Computed values

Mg5S3Se2 in Cm, ε_biax = -2.4% in the (001) plane by DFT-r2SCAN -> static dielectric constant 6.4
NaLiThS3 in P2_1/m by DFT-r2SCAN -> field gradient Vzz (Na) 0.23 ×10²¹ V/m², field gradient's asymmetry (Na) 0.39, quadrupole coupling size (Na) 0.566 MHz, highest NQR line (Na) 0.290 MHz, field gradient Vzz (Li) 0.073 ×10²¹ V/m², field gradient's asymmetry (Li) 0.06
Ba2SrAu2 in P4/mbm by DFT-r2SCAN -> field gradient Vzz (Ba) -4.69 ×10²¹ V/m², field gradient's asymmetry (Ba) 0.34, quadrupole coupling size (Ba) 26.7 MHz, highest NQR line (Ba) 13.6 MHz, field gradient Vzz (Sr) 2.12 ×10²¹ V/m², field gradient's asymmetry (Sr) 0.00
scheelite CaWO4 by DFT-r2SCAN -> mean phonon frequency (Ca) 205 cm-1, mean phonon frequency (W) 191 cm-1, mean phonon frequency (O) 464 cm-1
La2PtSe in R-3m, (11-20) facet, 12.4-Å-thick slab by HSE03 (remark: doubtful: it includes the strain energy of another functional's geometry) -> surface energy 0.88 J/m²
MnInF3 in Pm-3m by r²SCAN+U -> bulk modulus 74 GPa
RaS2 in C2/c, +1.6% biaxial strain in the (001) plane, other dimensions held by DFT-PBEsol -> lowest optical phonon at the zone centre (negative if imaginary) 49.60 cm⁻¹
Hf6AgSb2 in P-62m, (10-10) facet, 20.0-Å-thick slab by DFT-HSE06 -> calculated band gap 0.00 eV
CaRh3SnSi in P-6m2 by DFT-r2SCAN -> elastic constant (C11) 188 GPa, elastic constant (C12) 82.3 GPa, elastic constant (C13) 118 GPa, elastic constant (C33) 294 GPa, elastic constant (C44) 73.2 GPa
FeAlN2 in P-4m2, (104) surface by DFT-r2SCAN (remark: may be polar) -> surface energy 2.43 J/m²
AgPb11Sn4Te16 in I4/mmm by DFT-PBEsol -> net magnetic moment 0.00 μB per atom
kesterite CuAgZnSnS4 by PET-OMAD-S (machine-learned potential) -> formation energy -0.43 eV per atom
CdZn4O5 in I-4m2 by r²SCAN shifted to the HSE06 gap -> calculated onset above band gap 0.01 eV, onset of direct absorption at 10 per μm 2.41 eV, direct absorption at 589 nm 7.0 per μm, efficiency of an ideal solar cell 0.5 μm thick by direct absorption 24.7 %
TaMn, (110) film, about 13 Å thick by DFT-r2SCAN -> work function 4.75 eV
GeO2 in Pna2_1 by DFT-r2SCAN -> gap slope with pressure 33.2 meV/GPa, calculated gap slope with log volume -0.70 eV, calculated least direct gap slope with log volume -0.88 eV, hydrostatic bulk modulus 21.0 GPa [measured: GeO2 (argutite, P42/mnm): bulk modulus 258 GPa (isothermal)]
KCdCl2Br in P4/mmm by LDA (VWN) -> mean electron effective mass 0.20 electron masses